First-principles data

CuAl2 [Immm, #71] by PBE+D3(BJ) -> volume of the conventional unit cell (Z = 2) 84.44 Å³